Computed values

PBEsol gives ellisite (Tl3AsS3) a unit-cell volume (hexagonal axes) of 539.2 Å³, a number of atoms in the cell of 21 and a volume per atom of 25.68 Å³.
PBE predicts that Rb2Na2HgBi2 (R-3m) has a unit-cell volume (hexagonal axes, 21 atoms) of 923.6 Å³.